Computed values

Within HSE, Li₂Au₂SeS (No. 12) ((010) plane strained biaxially by +1%, remaining dimensions unchanged) (remark: doubtful: two programs disagree under PBEsol) is found to have a maximum first-shell bond length around lithium of 3.086 Å.